HSE06 predicts that C8H5CuN7O2 (P-1) has a calculated monolayer band gap of 3.28 eV.